Simulation summary

1T-ZrS2 | r2SCAN+rVV10 | phonon entropy at 50 K 8.1 J/(mol K) | phonon entropy at 100 K 24.9 J/(mol K) | phonon entropy at 200 K 58.8 J/(mol K) | phonon entropy at 298 K 84.3 J/(mol K) | phonon entropy at 600 K 133.8 J/(mol K) | phonon entropy at 1000 K 171.3 J/(mol K); vs measured: standard entropy = 18.7 cal/(mol K) (298 K)
monoclinic AgCuAs2O6 [C2/c, monoclinic] | r²SCAN | phonon entropy at 50 K 41 J/(mol K) | phonon entropy at 100 K 97 J/(mol K) | phonon entropy at 200 K 191 J/(mol K) | phonon entropy at 298 K 262 J/(mol K) | phonon entropy at 600 K 411 J/(mol K) | phonon entropy at 1000 K 532 J/(mol K)